Computed values

With r2SCAN+rVV10, we obtain for Au2VSb (space group C2/m) a volume per atom of 19.3 Å³/atom.
Calculations on PbCd2O4 (space group Pbam) with r2SCAN meta-GGA yield a volume per atom of 13.4 Å³/atom.
Calculations on Au8In3Sn (space group R3m) with r2SCAN meta-GGA yield a volume per atom of 20.7 Å³/atom.
With PET-OMat-S+D3(BJ) (machine-learned potential), we obtain for ordered Ta1.5Nb0.5O5 (space group Cm) (+1.6% biaxial strain in the (001) plane) a volume per atom of 14.4 Å³/atom.
With r2SCAN meta-GGA, we obtain for Y4RuGe8 (space group P-1) a volume per atom of 20.5 Å³/atom.
With DFT (PBEsol), we obtain for Al4N3P (space group P-43m) a volume per atom of 12.6 Å³/atom.
With BEEF-vdW, we obtain for TiMnPd6 (space group P4/mmm) a volume per atom of 15.5 Å³/atom.
With HSE06 hybrid DFT, we obtain for Sr3CaHg8 (space group Cm) a volume per atom of 28.3 Å³/atom.